Hf1 Ru1 Si1 (P6̄2m) was studied in DFT (r2SCAN), where its electronic density of states at the Fermi level N(E_F) equals 0.38 per eV per atom.
Within DFT (r2SCAN), a calcium-on-tin substitution in cubic Nb₃Sn (1 in 8) is found to have a substitution energy of 3.67 eV.